r²SCAN predicts that hexagonal Zr10In3Bi3 (space group P-62m) has a ΔE_hull of 0.0 meV atom⁻¹, an atomization energy per atom of 4.86 eV/atom, an electronic DOS g(EF) of 0.54 per eV per atom, an unrenormalised electronic heat capacity coefficient of 20.5 mJ/(mol K²), a volumetric mass density of 8.38 g cm⁻³ and a formation energy E_f calculated with spin–orbit coupling (SOC) of -0.412 eV/atom.
r2SCAN+rVV10 gives (H3O)(HF)3F (space group P-1) a heat capacity at constant volume (50 K) of 40 J/(mol K), a heat capacity at constant volume (100 K) of 73 J/(mol K), a heat capacity at constant volume (200 K) of 108 J/(mol K), a heat capacity at constant volume (298 K) of 134 J/(mol K), a heat capacity at constant volume (600 K) of 185 J/(mol K) and a heat capacity at constant volume (1000 K) of 220 J/(mol K).
r²SCAN gives Cr5Fe3 (space group Cmmm) a ΔE_hull of 170 meV atom⁻¹, an atomization energy per atom of 3.76 eV/atom, an electronic DOS g(EF) of 0.39 per eV per atom, an unrenormalised electronic heat capacity coefficient of 7.36 mJ/(mol K²) and a volumetric mass density of 7.04 g cm⁻³.
r2SCAN, harmonic, at constant volume gives orthorhombic ScGe (space group Cmcm) a harmonic vibrational heat capacity at 298 K calculated with r2SCAN of 46.4 J/(mol K).
PET-OMAD-S (machine-learned potential) predicts that InSe (space group Pnnm) has an isotropically averaged linear thermal expansion coefficient (TEC) at 300 K of 2.920 ppm/K, a Grüneisen coefficient at a temperature of 300 K of 0.124, a Cp(300 K) of 48.28 J/(mol K) and a S_298.15 of 85.70 J/(mol K). Measurements on InSe (phase not stated) find a linear thermal expansion coefficient of 12.4 10⁻⁶/K (along c, 300 K) and a heat capacity of 49.8 J/(mol K) (powder, 298.15 K, average of two measurements). Measurements on InSe (rhombohedral, R3m) find a standard entropy of 81.6 J/(mol K) (298 K).
r2SCAN+rVV10 predicts that Bi2CuHfS5 (space group Cmc21) has a ΔE_hull of 73 meV atom⁻¹, an atomization energy per atom of 4.26 eV/atom, an electronic DOS g(EF) of 0.20 per eV per atom, an unrenormalised electronic heat capacity coefficient of 4.14 mJ/(mol K²), a volumetric mass density of 7.04 g cm⁻³ and a formation energy E_f calculated with spin–orbit coupling (SOC) of -0.757 eV/atom.
PBEsol+DMFT gives orthorhombic Sr2Cu3O5 (space group Cmmm) an electronic heat capacity coefficient of 10.65 mJ/(mol K²).
PBEsol+DMFT predicts that a (101)-oriented surface of tetragonal Zr4NiP (space group P4/mcc) (6.1 Å film) has an electronic heat capacity coefficient of 16.242 mJ/(mol K²).
r²SCAN predicts that ZrPdAu2 (space group Pmmn) has a ΔE_hull of 0.0 meV atom⁻¹, an atomization energy per atom of 4.82 eV/atom, an electronic DOS g(EF) of 0.43 per eV per atom, an unrenormalised electronic heat capacity coefficient of 4.08 mJ/(mol K²), a volumetric mass density of 14.04 g cm⁻³ and a formation energy E_f calculated with spin–orbit coupling (SOC) of -0.686 eV/atom.
r²SCAN predicts that hexagonal CaPt5 (space group P6/mmm) has a heat capacity at constant volume (50 K) of 67.2 J/(mol K), a heat capacity at constant volume (100 K) of 114.6 J/(mol K), a heat capacity at constant volume (200 K) of 139.2 J/(mol K), a heat capacity at constant volume (298 K) of 144.6 J/(mol K), a heat capacity at constant volume (600 K) of 148.2 J/(mol K) and a heat capacity at constant volume (1000 K) of 149.4 J/(mol K).
r²SCAN predicts that cubic Co2P (space group Fm-3m) has a ΔE_hull of 0.0 meV atom⁻¹, an atomization energy per atom of 4.73 eV/atom, an electronic DOS g(EF) of 0.44 per eV per atom, an unrenormalised electronic heat capacity coefficient of 3.15 mJ/(mol K²) and a volumetric mass density of 7.43 g cm⁻³. In experiments on Co2P (Pnma), the density is 7.55 g/cm³ (theoretical density).
r²SCAN predicts that NiRu2Pt (space group Pmm2) has a ΔE_hull of 90 meV atom⁻¹, an atomization energy per atom of 5.71 eV/atom, an electronic DOS g(EF) of 0.90 per eV per atom, an unrenormalised electronic heat capacity coefficient of 8.48 mJ/(mol K²), a volumetric mass density of 14.26 g cm⁻³ and a formation energy E_f calculated with spin–orbit coupling (SOC) of 0.025 eV/atom.
r2SCAN+rVV10 predicts that monoclinic La3RuI3 (space group P2_1/m) has a ΔE_hull of 0.0 meV atom⁻¹, an atomization energy per atom of 4.66 eV/atom, an electronic DOS g(EF) of 0.15 per eV per atom, an unrenormalised electronic heat capacity coefficient of 2.45 mJ/(mol K²), a volumetric mass density of 5.86 g cm⁻³ and a formation energy E_f calculated with spin–orbit coupling (SOC) of -1.261 eV/atom.
r²SCAN predicts that tetragonal SrCoAgP (space group P4/nmm) has a ΔE_hull of 69 meV atom⁻¹, an atomization energy per atom of 3.79 eV/atom, an electronic DOS g(EF) of 0.44 per eV per atom, an unrenormalised electronic heat capacity coefficient of 4.16 mJ/(mol K²) and a volumetric mass density of 5.88 g cm⁻³.
PET-OMAD-S (machine-learned potential) predicts that cubic RuCuP (space group F-43m) has a lowest Γ-point phonon frequency excluding acoustic modes (imaginary reported as negative) of 226.0 cm-1, an isotropically averaged linear thermal expansion coefficient (TEC) at 300 K of 8.626 ppm/K, a Grüneisen coefficient at a temperature of 300 K of 1.852, a Cp(300 K) of 67.59 J/(mol K) and a S_298.15 of 79.98 J/(mol K).
r²SCAN predicts that tetragonal SrLaY2Co (space group P4/mmm) has a ΔE_hull of 91 meV atom⁻¹, an atomization energy per atom of 3.70 eV/atom, an electronic DOS g(EF) of 0.81 per eV per atom, an unrenormalised electronic heat capacity coefficient of 9.55 mJ/(mol K²) and a volumetric mass density of 4.61 g cm⁻³.